First-principles data

Crystal  Space group  Method  Result
TlK4CuO2S  P4/mmm  DFT-HSE06  unit cell volume 244.9 Å³; number of atoms in the cell 9
Mg3RuPd2InGa2  Amm2  r2SCAN+rVV10+SOC  cell volume V 300.7 Å³; number of atoms in the cell 18
MnTi2F9  P-3m1  r2SCAN+U  cell volume (Z = 1) 186.0 Å³
HgCd3SSe3  Cm  Stillinger-Weber (force field)  unit cell volume 432.8 Å³; number of formula units Z 2; volume per atom 27.05 Å³
CdPt  P4/mmm  MACE-MPA-0 (machine-learned potential)  volume of the unit cell 35.10 Å³; number of formula units Z 1; volume per atom 17.55 Å³
BeNaAgSnSe4  I-4  DFT-PBEsol  conventional cell volume (Z = 2) 395.8 Å³; volume per atom 24.74 Å³
B1 table salt  -  DFT (LDA)  unit cell volume (8 atoms) 163.3 Å³
InGaN2  P3m1  PET-MAD-S 1.6 (machine-learned potential)  cell volume V 53.77 Å³; number of formula units Z 1; volume per atom 13.44 Å³
ZrTeS  P3m1  r2SCAN+D4  volume of the unit cell (3 atoms) 82.32 Å³; volume per atom 27.44 Å³
Ru2NiAl2  I4mm  DFT-HSE06  unit cell volume 127.0 Å³; number of formula units Z 2
AuC3NH5Cl  P21/m  r2SCAN+rVV10  unit-cell volume 260.0 Å³; number of atoms in the cell 22; volume per atom 11.82 Å³
AlAsS4  I222  r2SCAN+rVV10  cell volume V (Z = 2) 307.0 Å³